1. K4CeY3Te8 [R-3m]: r2SCAN+rVV10 conduction-band effective mass parallel to the ab plane 1.9 mₑ, electron effective mass me* along the c direction 2.9 mₑ
2. TlHg3F7 [C2/m, no. 12]: r2SCAN me* along b 1.3 mₑ, electron effective mass at 2° from the c axis 2.2 mₑ, conduction-band effective mass 2° off the bc-plane normal 3.6 mₑ
3. C12H24Br2CaN6O7 [C2, no. 5]: r2SCAN+rVV10 me* along b 1.1 mₑ, electron effective mass me* at 6° from a 2.3 mₑ, me* (6° from c*) 8.9 mₑ
4. C6H4BrHgNO2 [C2/c, no. 15]: r2SCAN+rVV10 me* along b 1.0 mₑ, electron effective mass along the a axis 1.0 mₑ, effective mass of electrons along the ab-plane normal 1.6 mₑ
5. Cs3NdPm2Te6 [C2/m]: r2SCAN+rVV10 me* along b 0.41 mₑ, electron effective mass along the a axis 0.41 mₑ, effective mass of electrons along the ab-plane normal 0.64 mₑ
6. Li4SnSe4 [Pnma, no. 62]: r2SCAN me* along b 0.40 mₑ, electron effective mass me* along the c direction 1.6 mₑ, electron effective mass along the a axis 2.5 mₑ
7. Rb2AgAuBr6 [I4/mmm, no. 139]: r2SCAN+rVV10 conduction-band effective mass parallel to the ab plane 0.21 mₑ
8. TiNbO4 [P21/c]: r2SCAN+U electron effective mass me* along the c direction 0.45 mₑ, me* along b 0.94 mₑ
9. CsTcHBr6 [P-1, no. 2]: r2SCAN+rVV10 me* at 2° from [10−1] 5.6 mₑ, me* at 8° from [111] 20 mₑ, me* at 19° from [01−1] 48 mₑ
10. Na3Cr3SiS8 [R-3m]: r2SCAN conduction-band effective mass parallel to the ab plane 0.66 mₑ, electron effective mass me* along the c direction 3.0 mₑ
11. SrAsSe3 [P2_1/c, no. 14]: r2SCAN+rVV10 conduction-band effective mass 24° off the bc-plane normal 0.75 mₑ, me* along b 4.4 mₑ, me* at 4° from [10−1] 9.1 mₑ
12. Ce3CuS6 [Cmc2_1, no. 36]: r2SCAN electron effective mass along the a axis 11 mₑ, me* along b 42 mₑ
13. PbCu2(TeO3)2Cl2 [P2_1, no. 4]: r2SCAN electron effective mass me* along the c direction 5.7 mₑ, electron effective mass m* parallel to the reciprocal axis a* 10 mₑ, me* along b 10 mₑ
14. C10H14Cl4 [P2_1, no. 4]: r2SCAN+rVV10 electron effective mass along the a axis 2.1 mₑ, me* along b 6.0 mₑ, effective mass of electrons along the ab-plane normal 22 mₑ
15. C6H4FeN3O4S [P-1, no. 2]: r2SCAN+rVV10 me* at 15° from b 10 mₑ, conduction-band effective mass 10° off the bc-plane normal 26 mₑ
16. K3PrTm2Te6 [C2/m, no. 12]: r2SCAN+rVV10 electron effective mass along the a axis 0.42 mₑ, me* along b 0.42 mₑ, effective mass of electrons along the ab-plane normal 0.74 mₑ
17. RbLiY2Se4 [Cmcm]: r2SCAN+rVV10 electron effective mass along the a axis 0.28 mₑ, me* along b 0.77 mₑ, electron effective mass me* along the c direction 1.8 mₑ
18. Mg3B7O13F [R3c, no. 161]: r2SCAN conduction-band effective mass parallel to the ab plane 0.76 mₑ, electron effective mass me* along the c direction 0.77 mₑ
19. LaCuW2O8 [P-1]: r2SCAN me* at 10° from [1−10] 2.1 mₑ, me* (18° from c*) 5.5 mₑ, me* at 8° from [11−1] 14 mₑ
20. NaInHfF6 [P-31c, no. 163]: r2SCAN conduction-band effective mass parallel to the ab plane 0.94 mₑ, electron effective mass me* along the c direction 0.55 mₑ
21. shannonite (Pb2O(CO3)): r2SCAN electron effective mass me* along the c direction 0.75 mₑ, electron effective mass along the a axis 1.0 mₑ, me* along b 1.6 mₑ
22. Bi4VTe7 [P-3m1, no. 164]: r2SCAN+rVV10 conduction-band effective mass parallel to the ab plane 0.22 mₑ, electron effective mass me* along the c direction 1.4 mₑ
23. Ba2CaBi2 [P-3m1, no. 164]: r2SCAN+rVV10 conduction-band effective mass parallel to the ab plane 0.19 mₑ, electron effective mass me* along the c direction 0.18 mₑ
24. IrSi3As2 [P1, no. 1]: r2SCAN me* at 4° from [101] 0.13 mₑ, me* at 27° from b 0.67 mₑ, me* at 25° from [11−1] 1.1 mₑ
25. MgV3O(PO4)3 [P2_1, no. 4]: r2SCAN+U me* along b 3.0 mₑ
26. Li3YBr6 [C2/c, no. 15]: r2SCAN+rVV10 electron effective mass along the a axis 1.3 mₑ, me* along b 1.5 mₑ, effective mass of electrons along the ab-plane normal 1.6 mₑ
27. KLiPuBr6 [P-31c]: r2SCAN+rVV10 conduction-band effective mass parallel to the ab plane 18 mₑ
28. Cs2KCu3P2 [R-3m, no. 166]: r2SCAN+rVV10 conduction-band effective mass parallel to the ab plane 0.74 mₑ, electron effective mass me* along the c direction 0.67 mₑ
29. RbYbBr3 [Pnma, no. 62]: r2SCAN+rVV10 electron effective mass along the a axis 0.31 mₑ, me* along b 0.33 mₑ, electron effective mass me* along the c direction 0.33 mₑ
30. RbSrRhF6 [Imma, no. 74]: r2SCAN electron effective mass along the a axis 0.93 mₑ, electron effective mass me* along the c direction 5.8 mₑ, me* along b 8.7 mₑ
31. AlTeI [C2/m, no. 12]: r2SCAN+rVV10 me* along b 0.14 mₑ, electron effective mass me* along the c direction 0.85 mₑ
32. K2AtBr5 [P-1, no. 2]: r2SCAN+rVV10 conduction-band effective mass 25° off the bc-plane normal 0.30 mₑ, me* along b 20 mₑ